DFT results

formula & space group & system & functional & remark & result \\
\hline
Cu$_3$Au$_4$Zn$_2$ & C2/m & - & DFT (r2SCAN) & - & absorption cross section per unit volume of a small sphere in water from 400 to 700 nm 28 μm²/μm³; absorption cross section per unit volume of a small sphere in water from 700 to 1350 nm 1.1 μm²/μm³ \\
monolayer phosphorene stacked on monolayer MoSSe & - & - & r2SCAN+rVV10 with HSE06 band edges & this method failed a lab check: barrier for holes & ΔE$_v$ (MoSSe relative to phosphorene) -0.207 eV \\
SrTi$_4$O$_8$ & R$\bar{3}$m & hafnium replacing titanium (site 1 of 2), 1/8 substitution & DFT-PBEsol & - & DOS within ~0.4 eV of E$_F$ 0.585 states/eV per atom \\
Ca$_2$Al$_2$Se$_5$ & P$\bar{3}$m1 & - & r2SCAN+rVV10 shifted to the HSE06 gap & - & computed onset energy in excess of the band gap E$_g$ 1.17 eV; direct optical absorption onset E$_{onset}$ at 10 μm⁻¹ 3.93 eV; direct absorption coefficient at 589 nm 0.19 per μm; ideal solar conversion efficiency of a 0.5 micron thick PV cell without phonon-assisted absorption 8.1 % \\
TaNb2S3Se3 & P3m1 & - & optB88-vdW & - & DOS within ~0.2 eV of E$_F$ 0.642 states/eV per atom \\
iridium monosilicide & P2$_1$/c & (001)-plane biaxial strain: +2.4%, cell clamped out of plane & BEEF-vdW & - & DOS within ~0.2 eV of E$_F$ 0.112 states/eV per atom; energy relative to the unstrained structure 24.38 meV atom⁻¹; average in-plane stress (tensile positive) 10.91 GPa \\
Hf$_3$Co$_8$Zn & R3m & - & DFT (r2SCAN) & - & per-atom electron population of the occupied Hf(5d) states 3.3; barycentre of the filled part of the Hf 5d band referenced to the Fermi energy -2.82 eV; per-atom electron population of the occupied Co(3d) states 7.8; barycentre of the filled part of the Co 3d band referenced to the Fermi energy -2.54 eV; per-atom electron population of the occupied Zn(3d) states 9.9; barycentre of the filled part of the Zn 3d band referenced to the Fermi energy -7.45 eV \\
In$_{0.25}$Al$_{0.75}$As$_{0.1875}$P$_{0.8125}$–AlAs$_{0.75}$P$_{0.0625}$Sb$_{0.1875}$ heterointerface on GaAs(001) & - & - & HSE06 + spin-orbit coupling & - & ΔE$_c$ (AlAs$_{0.75}$P$_{0.0625}$Sb$_{0.1875}$ relative to In$_{0.25}$Al$_{0.75}$As$_{0.1875}$P$_{0.8125}$) 0.028 eV; ΔE$_v$ (In$_{0.25}$Al$_{0.75}$As$_{0.1875}$P$_{0.8125}$ relative to AlAs$_{0.75}$P$_{0.0625}$Sb$_{0.1875}$) -0.553 eV; computed energy gap of In$_{0.25}$Al$_{0.75}$As$_{0.1875}$P$_{0.8125}$ 2.043 eV; computed energy gap of AlAs$_{0.75}$P$_{0.0625}$Sb$_{0.1875}$ 1.518 eV \\
Rb$_3$TlOs$_2$O$_8$ & P$\bar{3}$m1 & - & hybrid DFT (HSE06) & - & computed E$_g$ (direct) 2.36 eV \\
NiMnF6 & R-3 & start: r²SCAN & G0W0@r2SCAN & - & G₀W₀(r²SCAN) bandgap 3.82 eV; spin-conserving E$_g$^dir (G0W0/r²SCAN) 4.26 eV; CBM spin splitting (G0W0, r²SCAN starting point) 0.41 eV; exchange splitting of the valence band maximum from G₀W₀ on top of r²SCAN 0.82 eV \\
Nb$_3$Ru$_4$Ir & I4/mmm & - & hybrid DFT (HSE06) & - & lowest ω$_{opt}$(Γ) (< 0 if imaginary) 91.90 cm⁻¹ \\
Cs$_3$HgCd$_2$F$_9$ & P$\bar{3}$m1 & - & DFT (r2SCAN) & - & ΔE$_{hull}$ 0.0 meV atom⁻¹; cohesive energy of the solid 3.39 eV atom⁻¹; theoretical density 6.00 g/cm³; ΔE$_f$ with SOC -2.548 eV atom⁻¹ \\